Cs₂Au₃ (space group Immm) by r2SCAN meta-GGA => ratio of the two largest principal plasma energies (smaller/larger) 0.94, fraction of incident solar radiation absorbed by a flat surface 62 %, visible light transmittance of a film 10 nm thick 57 %, −Re(ε)/Im(ε) at a wavelength of 633 nm 0.00, 633 nm reflectivity 36 %, difference in %R between polarizations (λ = 633 nm) 32 points
SrNiSn₂ (space group Cmcm) by r2SCAN+rVV10 => ratio of the two largest principal plasma energies (smaller/larger) 0.91, fraction of incident solar radiation absorbed by a flat surface 47 %, visible light transmittance of a film 10 nm thick 36.7 %
Mg₅Ga₂ (space group Ibam) by r2SCAN meta-GGA => ratio of the two largest principal plasma energies (smaller/larger) 0.96, fraction of incident solar radiation absorbed by a flat surface 28 %, visible light transmittance of a film 10 nm thick 11 %, −Re(ε)/Im(ε) at a wavelength of 633 nm 0.65, 633 nm reflectivity 76 %, difference in %R between polarizations (λ = 633 nm) 4 points
ordered HgTe₀.₂₅Se₀.₂₅S₀.₅ (space group I-42m) by r2SCAN+rVV10 (remark: only rough, in a semimetal) => ratio of the two largest principal plasma energies (smaller/larger) 1